formula & symmetry & system & functional & remark & mean first-shell distance ⟨R⟩ for the Al site [angstrom] \\
\hline
Al2O3 & C2/m & - & r²SCAN & - & 1.997 \\
Al$_3$BNAs$_3$ & #8 & in the Ga$_3$BNAs$_3$ lattice & r²SCAN & doubtful: the result may have an error that comes from the set-up or the analysis & 2.260 \\